Simulation summary

At the PBEsol level, CoSr2I6 (space group C2/m) (remark: another spin order may be lower) shows a total magnetization of 3.00 μB per formula unit.